Calculated properties

ScWN3 [R3c, #161] was studied in r2SCAN, harmonic, at constant volume, where its harmonic vibrational heat capacity at 298 K calculated with r2SCAN equals 91.0 J/(mol K).
LiCaN [Pna2_1, #33] (element: Li) was studied in r2SCAN, harmonic, at constant volume, where its harmonic vibrational heat capacity at 298 K calculated with r2SCAN equals 60.0 J/(mol K).
Within r2SCAN, harmonic, at constant volume, ordered Y2Se0.5S2.5 [C2/m, #12] is found to have a harmonic vibrational heat capacity at 298 K calculated with r2SCAN of 115.5 J/(mol K).
TiSnF6 [P1, #1] was studied in r2SCAN, harmonic, at constant volume, where its harmonic vibrational heat capacity at 298 K calculated with r2SCAN equals 168.8 J/(mol K).